First-principles data

| Formula | Symmetry | System | Functional | DOS within ~0.4 eV of EF [states/eV per atom] | Spin polarization near EF [%] | Highest spin moment of any atom [μ_B] |
|---|---|---|---|---|---|---|
| NpSi3 | P4/mmm | Hf substituting for Np, 1 in 8 | GAM | 0.973 | 9.85 | 3.100 |